Computed values

FePt9Zr2 [#123]
functional: r2SCAN meta-GGA
electric field gradient (EFG) V_zz at zirconium nuclei: -0.14 ×10²¹ V/m²
quadrupole asymmetry parameter for zirconium: 0.07
magnitude of the Zr quadrupole coupling constant: 0.576 MHz
max. NQR freq. (Zr): 0.173 MHz
electric field gradient (EFG) V_zz at iron nuclei: -1.17 ×10²¹ V/m²
quadrupole asymmetry parameter for iron: 0.58

CaO6Ta2 [#136]
functional: r2SCAN meta-GGA
electric field gradient (EFG) V_zz at calcium nuclei: -3.18 ×10²¹ V/m²
quadrupole asymmetry parameter for calcium: 0.82
magnitude of the Ca quadrupole coupling constant: 3.14 MHz
max. NQR freq. (Ca): 0.624 MHz
electric field gradient (EFG) V_zz at tantalum nuclei: 5.31 ×10²¹ V/m²
quadrupole asymmetry parameter for tantalum: 0.94